We ran r²SCAN+D3 on amorphous Si10As6Te62.2Se21.8 (remark: a learned potential made the glass) and found that its computed bandgap without tail states is 1.136 eV.